Computed values

Task: estimate the r²SCAN result for tetragonal Hf4FeCo3 in I4/mmm.
Answer: states at the Fermi level 0.42 per eV per atom

Q: What does r²SCAN give for hexagonal HfZnGa in P63/mmc?
A: The mean Bader charge (Hf) is 1.31 e, the mean Bader charge (Zn) is -0.51 e and the mean Bader charge (Ga) is -0.80 e.